Calculated properties

In the lab, ZnO (P63mc) shows a thermal conductivity of 60 W/(m K) (wurtzite, 300 K), a thermal conductivity of 60 W/(m K) (wurtzite, in the basal plane) and a thermal conductivity of 54 W/(m K) (single crystal, along c, 300 K). Within DFT (PBEsol), wurtzite ZnO is found to have a lowest optical phonon at the zone centre (negative if imaginary) of 94.81 cm⁻¹, a mean lattice thermal conductivity at 300 K of 47.64 W/(m K), a lattice thermal conductivity across the c axis at 300 K of 45.38 W/(m K), a lattice thermal conductivity along the c axis at 300 K of 52.16 W/(m K) and a mean lattice thermal conductivity at 300 K with a single isotope of each element of 53.01 W/(m K).